When Zn4Ga5Al3O16 in Pmma is calculated with DFT-r2SCAN, the unit cell volume is 560.6 Å³ and the number of atoms in the cell is 56. We ran PET-OMat-S+D3(BJ) (machine-learned potential) on PtSe2I6 in P-1 and found that its unit cell volume (Z = 1) is 314.1 Å³ and its volume per atom is 34.90 Å³. When TiWAlC (titanium tungsten aluminum carbide) in P-3m1 is calculated with DFT (LDA), the volume of the conventional unit cell (8 atoms) is 104.2 Å³. When LaIr<sub>2</sub>B<sub>2</sub>N in I4/mmm is calculated with DFT-PBEsol, the unit-cell volume (Z = 2) is 150.9 Å³. We ran r2SCAN-L on the Rh-Pt compound RhPt<sub>2</sub> in Immm and found that its cell volume is 90.86 Å³ and its number of atoms in the cell is 6. When Nd<sub>2</sub>PtO<sub>4</sub> (neodymium platinum oxide) in I4/mmm is calculated with DFT-r2SCAN, the conventional cell volume (14 atoms) is 200.5 Å³. We ran r2SCAN+rVV10 on Sn<sub>3</sub>Se<sub>3</sub>S in P2<sub>1</sub>/m and found that its unit-cell volume (14 atoms) is 366.7 Å³ and its volume per atom is 26.19 Å³. We ran DFT-HSE06 on the Ti-Co-Zn compound Ti<sub>2</sub>CoZn in P4/mmm and found that its unit cell volume is 55.86 Å³ and its number of atoms in the cell is 4. When Cd<sub>3</sub>ZnS<sub>3</sub>Se in Pm is calculated with DFT-r2SCAN, the cell volume V is 196.9 Å³ and the number of formula units Z is 1. When BaNi<sub>12</sub>B<sub>6</sub> (barium nickel boride) in R-3m is calculated with DFT (LDA), the unit-cell volume (hexagonal axes) is 566.0 Å³ and the number of formula units Z is 3. When CsCl-type CoFe is calculated with LAK, the conventional cell volume is 24.20 Å³ and the number of formula units Z is 1. We ran DFT-PBEsol on Hf2Co4MgZn in Amm2 and found that its unit-cell volume is 215.5 Å³, its number of formula units Z is 2 and its volume per atom is 13.47 Å³. When NiAlGe (nickel aluminum germanide) in F-43m is calculated with WC, the cell volume (Z = 4) is 176.3 Å³. When Sr<sub>2</sub>SiSe<sub>4</sub> in P2<sub>1</sub> is calculated with r2SCAN+rVV10, the unit-cell volume is 387.4 Å³ and the number of formula units Z is 2. We ran DFT (LDA) on the Ru-Cu-Al compound RuCuAl in Cmcm and found that its cell volume (12 atoms) is 151.9 Å³ and its volume per atom is 12.66 Å³. We ran r2SCAN+rVV10 on Mg5SiP2 in P21/c and found that its unit cell volume is 1378 Å³ and its number of atoms in the cell is 64. When alpha-cristobalite silica in P4<sub>1</sub>2<sub>1</sub>2 is calculated with optB88-vdW, the unit-cell volume is 150.7 Å³ and the number of formula units Z is 4. We ran DFT-r2SCAN on ordered Ga<sub>0.5</sub>Al<sub>0.5</sub>S in I4/mcm and found that its unit cell volume (16 atoms) is 336.9 Å³ and its volume per atom is 21.06 Å³. We ran SCAN on LaB4 in P4/mbm and found that its cell volume V (20 atoms) is 222.6 Å³. When MgTi<sub>2</sub>Se<sub>4</sub> (magnesium titanium selenide) in Fd-3m is calculated with DFT-r2SCAN, the conventional cell volume is 1295 Å³ and the number of atoms in the cell is 56. We ran DFT-PBE on SnWO<sub>5</sub> (tin tungsten oxide) in I4mm and found that its conventional cell volume (Z = 2) is 267.1 Å³ and its volume per atom is 19.08 Å³. We ran PBE0 on TiCoSn in F-43m and found that its volume of the unit cell is 215.4 Å³, its number of formula units Z is 4 and its volume per atom is 17.95 Å³. We ran DFT-r2SCAN on Ag<sub>3</sub>Sn<sub>2</sub>Si<sub>3</sub>P<sub>6</sub> in I-43m and found that its unit-cell volume (Z = 4) is 1127 Å³. When SrAu<sub>4</sub>Si<sub>2</sub> (strontium gold silicide) in Cmmm is calculated with DFT-r2SCAN, the volume of the conventional unit cell is 270.9 Å³ and the number of atoms in the cell is 14.